DFT results

| Crystal | Symmetry | System | Functional | Remark | net magnetic moment of the simulation cell (spin only) [Bohr magnetons] | Largest local magnetic moment (spin contribution) [Bohr magnetons] |
|---|---|---|---|---|---|---|
| Fr₂PtTe₂ | Immm | neutral point defect V_Pt, 35 atoms per supercell | MS-PBEl | - | 2 | 0.219 |
| Cr₃Mn₃O₈ | C2/m | neutral point defect V_O (site 2 of 3), 28 atoms per supercell | r2SCAN+rVV10 | not the ground state | 46 | 4.221 |